Simulation summary

formula & space group & theory & ρλ along the worst axis [×10⁻¹⁶ Ω m²] \\
\hline
Ba3YSb2O9 & P-3m1 & r2SCAN & 575 \\